formula & space group & system & functional & remark & result \\
\hline
hexagonal Tm3CuSiS7 & P6_3 & - & r2SCAN & 4f levels left out & distance to the convex hull 0.0 meV/atom; density ρ 5.86 g/cm3 \\
Mn3Ni2Be20Al5 & C2 & - & PBEsol & - & E_form -0.25 eV atom⁻¹ \\
monoclinic Pd3PtCu & P2_1/m & - & r2SCAN & - & g(EF) 1.06 per eV per atom \\
tetragonal BeCN2 & I-4m2 & +2% strain applied along the [001] axis & LDA & - & strain energy 4.694 meV/atom; applied uniaxial stress (σ > 0 for tension) 8.766 GPa \\
CeBi2NpO8 & P-1 & - & r2SCAN shifted to the HSE06 gap & - & n∞ 2.54; electronic contribution to the dielectric constant 6.47; refractive index at 589 nm 3.01; long-wavelength Δn 0.347; Δn(589 nm) 0.848; threshold energy for direct absorption of 1 per micrometer 2.11 eV \\
KCdCO3Cl & P-6m2 & - & r2SCAN & doubtful & directionally averaged hole effective mass (harmonic mean) 4.963 mₑ \\
M-type yttrium tantalate & - & tantalum self-interstitial, in the growth environment that most promotes this defect & r2SCAN with HSE06 band edges & further charges may be stable & E_f(q = +5, EF = E_VBM) -12.76 eV; E_f(q = +4, EF = E_VBM) -9.58 eV; E_f(q = +3, EF = E_VBM) -6.63 eV; E_f(q = +2, EF = E_VBM) -3.00 eV; E_f(q = 0, EF = E_VBM) 5.01 eV \\
cubic BiRhSe & P2_13 & calculated at 600 K & r2SCAN & - & frequency at 50% cumulative lattice thermal conductivity for 100 nm grains 57 cm-1; frequency at 90% cumulative lattice thermal conductivity for 100 nm grains 140 cm-1 \\
cubic CaSe2 & Pa-3 & - & HSE06 & - & calculated minimum vertical gap between the valence and conduction bands 3.16 eV; calculated Eg (with SOC) 3.07 eV \\
rhombohedral MgVCl6 & R-3 & - & r2SCAN & - & density ρ 2.741 g/cm3; ⟨dNN⟩ 2.341 Å; lattice parameter along the a axis 6.061 Å; unit-cell parameter c 16.45 Å; mean Cl-site bond distance (CN = 2) 2.411 Å \\
monoclinic NaSnF5 & C2/c & - & r2SCAN & - & distance to the convex hull 0.0 meV/atom; energy of cohesion 4.07 eV atom⁻¹; density ρ 3.59 g/cm3; formation energy with SOC -2.822 eV atom⁻¹ \\
tetragonal TaV5Mo4 & P4/mmm & - & r2SCAN & - & main component Vzz of the EFG tensor at Ta -1.05 ×10²¹ V/m²; ηQ(Ta) 0.00; magnitude of the Ta quadrupole coupling constant 80.4 MHz; frequency of the uppermost Ta NQR line 17.2 MHz \\